Calculations on Hg4SeTe3 (space group I-42m) with Stillinger-Weber (force field) yield a lowest zone-centre optic mode frequency (negative when imaginary) of 54.61 cm-1.
With GFN1-xTB (tight binding), we obtain for lead monotelluride (space group P6₃/mmc, hexagonal) (-0.8% uniaxial strain parallel to [112̄0]) a lowest zone-centre optic mode frequency (negative when imaginary) of 58.48 cm-1.
Calculations on Zr2Pt2GaSb (space group I-42d) (at 1 GPa) with PBEsol yield a lowest zone-centre optic mode frequency (negative when imaginary) of 98.59 cm-1.
Calculations on Ga₂Se₂S (space group Cm, monoclinic) (-4.5% isotropic strain within the (100) plane) with PET-OMAD-S+D3(BJ) (machine-learned potential) yield a lowest zone-centre optic mode frequency (negative when imaginary) of 42.23 cm-1.
Calculations on chromium(VI) fluoride (space group R3̄, rhombohedral) (at 4 gigapascals) with rVV10 yield a lowest zone-centre optic mode frequency (negative when imaginary) of 131.0 cm-1.
With r2SCAN, we obtain for AlB2-type yttrium diboride a lowest zone-centre optic mode frequency (negative when imaginary) of 351.7 cm-1.
Calculations on BaRh₂GeAs (space group I4mm, tetragonal) with rev-vdW-DF2 yield a lowest zone-centre optic mode frequency (negative when imaginary) of 81.35 cm-1.
Calculations on BaMg₂P₂O₈ (space group R3̄, rhombohedral) with PBEsol yield a lowest zone-centre optic mode frequency (negative when imaginary) of 84.66 cm-1, a mean high-frequency relative permittivity of 2.936, a n_∞ (orientational average) of 1.714 and a birefringence (n_e − n_o) of -0.003.
Calculations on Mg₃Ir₂Cu (space group Cmmm, orthorhombic) with r2SCAN yield a lowest zone-centre optic mode frequency (negative when imaginary) of 66.05 cm-1.
With r2SCAN, we obtain for Y₂NBi (space group P4/nmm, tetragonal) (-2% isotropic strain within the (110) plane) a lowest zone-centre optic mode frequency (negative when imaginary) of 50.86 cm-1.
With PBEsol, we obtain for MgSc₃Mn₂ (space group P4/mmm, tetragonal) (at the lattice parameters of MgSc₃Ru₂) a lowest zone-centre optic mode frequency (negative when imaginary) of 98.20 cm-1.
Calculations on MnIr5 (space group Cmmm) with r2SCAN yield a lowest zone-centre optic mode frequency (negative when imaginary) of 119.2 cm-1.
Calculations on CO2 (space group R-3m) with MACE-MPA-0+D3(BJ) (machine-learned potential) yield a lowest zone-centre optic mode frequency (negative when imaginary) of 109.8 cm-1.
With HSE06, we obtain for SrFeCoSi₂ (space group I4̄m2, tetragonal) ((001)-plane biaxial strain: +2.25%, cell clamped out of plane) a lowest zone-centre optic mode frequency (negative when imaginary) of 133.8 cm-1.
Calculations on La₂Zn₃ (space group P3̄m1, trigonal) with PBEsol yield a lowest zone-centre optic mode frequency (negative when imaginary) of 74.06 cm-1, a 300 K lattice-scattering resistivity in the basal plane of 94.58 uOhm cm, a c-axis ρ_e-ph at 300 K of 64.79 uOhm cm, a λ of 1.024 and an electron mean free path at 300 K of 2.327 nm.
Calculations on NbMoAl (space group Imma, orthorhombic) with PET-OMat-S (machine-learned potential) yield a lowest zone-centre optic mode frequency (negative when imaginary) of 97.28 cm-1.
With PBEsol, we obtain for ordered Cd₀.₇₅Zn₀.₂₅O (space group P4̄3m, cubic) ((110)-plane biaxial strain: +1%, cell clamped out of plane) a lowest zone-centre optic mode frequency (negative when imaginary) of 75.89 cm-1.
Calculations on cobalt digermanide (space group Fm3̄m, cubic) with optB88-vdW yield a lowest zone-centre optic mode frequency (negative when imaginary) of 165.8 cm-1.
Calculations on ordered Mg₀.₄Cd₀.₆Se (space group I4̄m2, tetragonal) with r2SCAN yield a lowest zone-centre optic mode frequency (negative when imaginary) of 36.92 cm-1, a mean high-frequency relative permittivity of 5.417 and a n_∞ (orientational average) of 2.327.
Calculations on MgCdHg2Se4 (space group I-42m) (+0.8% uniaxial strain along [100]) with PBEsol yield a lowest zone-centre optic mode frequency (negative when imaginary) of 23.37 cm-1.
Calculations on hexagonal delafossite YCuO₂ (-0.8% isotropic strain within the (101̄0) plane) with PBEsol yield a lowest zone-centre optic mode frequency (negative when imaginary) of 29.96 cm-1, a lattice thermal conductivity at 300 K, averaged over x, y and z of 15.47 W/(m K), a phonon thermal conductivity κ_ph in the plane normal to c at 300 K of 14.92 W/(m K), a κ_L along the c axis at 300 K of 16.57 W/(m K) and a directionally averaged lattice thermal conductivity at 300 K without isotope scattering of 15.68 W/(m K).
With PBEsol, we obtain for In2GaAlO6 (space group P-6m2) (at 5 GPa) a lowest zone-centre optic mode frequency (negative when imaginary) of 88.60 cm-1, a lattice thermal conductivity at 300 K, averaged over x, y and z of 27.16 W/(m K), a phonon thermal conductivity κ_ph in the plane normal to c at 300 K of 28.68 W/(m K), a κ_L along the c axis at 300 K of 24.13 W/(m K) and a directionally averaged lattice thermal conductivity at 300 K without isotope scattering of 27.27 W/(m K).
Calculations on Li₃PSSe₃ (space group Cm, monoclinic) with PBEsol yield a lowest zone-centre optic mode frequency (negative when imaginary) of 51.60 cm-1.
With PBEsol, we obtain for TiCr2 (space group Fd-3m) (+0.5% uniaxial strain along [111]) a lowest zone-centre optic mode frequency (negative when imaginary) of 234.1 cm-1.
With r2SCAN, we obtain for ordered Ga₀.₂₅In₀.₅Al₀.₂₅N (space group Cmmm, orthorhombic) (at the lattice parameters of ScIn₂AlN₄) a lowest zone-centre optic mode frequency (negative when imaginary) of -226.9 cm-1.
Calculations on Pd₂Ag₂Al (space group I4/mmm, tetragonal) (sheared by +1.5% between the [100] and [001] axes) with EAM (force field) (remark: doubtful: it relaxed to a cell whose proportions differ from the given one's by over 8%) yield a lowest zone-centre optic mode frequency (negative when imaginary) of 63.18 cm-1.
With MACE-MPA-0 (machine-learned potential), we obtain for Zr2Pd3Ag (space group P4mm) a lowest zone-centre optic mode frequency (negative when imaginary) of 84.22 cm-1.
Calculations on Si (space group Ia-3) (+3% uniaxial strain along [001], other dimensions held) with PBEsol (remark: doubtful: differences from other cells or methods may come from unequal k-meshes, smearings or other settings) yield a lowest zone-centre optic mode frequency (negative when imaginary) of 151.9 cm-1.
With MACE-MPA-0 (machine-learned potential), we obtain for SiGe3O8 (space group P-4) (-1.2% biaxial strain in the (001) plane) a lowest zone-centre optic mode frequency (negative when imaginary) of 41.78 cm-1.
With PBEsol, we obtain for AlB2-type BaGa₂ (space group P6/mmm, hexagonal) a lowest zone-centre optic mode frequency (negative when imaginary) of 78.91 cm-1.
Calculations on Co5Pd (space group P-3m1) (at 15 GPa) with HSE06 (remark: doubtful: the run may have ended in a false, metastable or unconverged electronic or spin state) yield a lowest zone-centre optic mode frequency (negative when imaginary) of 66.61 cm-1.
With r2SCAN+D3(BJ), we obtain for ordered Hf₀.₅Ti₀.₅SeTe (space group P2/m, monoclinic) a lowest zone-centre optic mode frequency (negative when imaginary) of -94.91 cm-1.